Calculated properties

## trigonal AlPSi (space group P3m1), germanium at the phosphorus position (GeP), 1c site (2/3, 1/3, 0.42)
r2SCAN with HSE06 band edges results
ZPL energy for electron capture by the 0 charge state: 1.09 eV
lattice reorganization energy λ (e⁻ capture, initial q = 0): 0.14 eV
average phonon energy for electron capture in charge state 0: 47 meV
Huang–Rhys factor (lower bound) for electron capture in the 0 charge state: 2.9
classical activation energy for non-radiative electron capture by a centre of charge 0: 1.63 eV
free-to-bound emission peak (radiative electron capture, initial q = 0): 0.95 eV

## monoclinic As2AuSn (space group C2/m)
r2SCAN results
(ρλ)_max (worst transport axis): 20.3 ×10⁻¹⁶ Ω m²